r2SCAN meta-GGA run on Ca2ScAlS5 (Cmc21) finished: isochoric heat capacity (50 K) = 39.6 J/(mol K), isochoric heat capacity (100 K) = 110.7 J/(mol K), isochoric heat capacity (200 K) = 178.2 J/(mol K), isochoric heat capacity (298 K) = 200.7 J/(mol K), isochoric heat capacity (600 K) = 217.8 J/(mol K), isochoric heat capacity (1000 K) = 222.3 J/(mol K)
r2SCAN meta-GGA run on BaTiOF4 (Pbcm) finished: isochoric heat capacity (50 K) = 34.3 J/(mol K), isochoric heat capacity (100 K) = 74.9 J/(mol K), isochoric heat capacity (200 K) = 123.2 J/(mol K), isochoric heat capacity (298 K) = 144.9 J/(mol K), isochoric heat capacity (600 K) = 165.9 J/(mol K), isochoric heat capacity (1000 K) = 171.5 J/(mol K)